At the r²SCAN+rVV10 level, FrEuMnSe3 (Cmcm, no. 63) shows a total DOS at the Fermi energy calculated with SOC of 0.63 per eV per atom. At the DFT (r2SCAN) level, Cu4Au4Sn (I4/m, no. 87) shows a total DOS at the Fermi energy calculated with SOC of 0.32 per eV per atom. At the DFT (r2SCAN) level, Pd4BiAs (C2/c, no. 15) shows a total DOS at the Fermi energy calculated with SOC of 0.50 per eV per atom. At the DFT (r2SCAN) level, Sr3Pt4In7 (C2/m) shows a total DOS at the Fermi energy calculated with SOC of 0.38 per eV per atom. According to DFT (r2SCAN), Fe3Ir5 (Cmmm, no. 65) has a total DOS at the Fermi energy calculated with SOC of 0.83 per eV per atom and a SOC-corrected cohesive energy of 5.84 eV/atom. According to DFT (r2SCAN), Hf4C2AsP (P-6m2, no. 187) has a total DOS at the Fermi energy calculated with SOC of 0.42 per eV per atom. At the DFT (r2SCAN) level, Fe7Sn8 (P2/m, no. 10) shows a total DOS at the Fermi energy calculated with SOC of 0.44 per eV per atom. According to DFT (r2SCAN), SrMg2AuZn (I4mm, no. 107) has a total DOS at the Fermi energy calculated with SOC of 0.56 per eV per atom. According to r²SCAN+rVV10, KPbPu2Cl8 (Pmmm, no. 47) has a total DOS at the Fermi energy calculated with SOC of 0.80 per eV per atom. At the DFT (r2SCAN) level, Pb2MnSbO8 (C2/m, no. 12) shows a total DOS at the Fermi energy calculated with SOC of 0.07 per eV per atom. According to DFT (r2SCAN), Pa2MgIr2 (P4/mbm, no. 127) has a total DOS at the Fermi energy calculated with SOC of 1.07 per eV per atom. According to DFT (r2SCAN), Mg2FeIrGe2 (Ibam, no. 72) has a total DOS at the Fermi energy calculated with SOC of 0.22 per eV per atom.